Compound & Space group & Theory & Electron effective mass along a direction 19° from [100] [mₑ] & m$_e$* at 19° from the (010) plane normal [mₑ] & Electron effective mass at 4° from c* [mₑ] \\
\hline
C$_{10}$H$_{10}$F$_2$S$_2$ & No. 2 & r2SCAN+rVV10 & 3.1 & 6.1 & 20 \\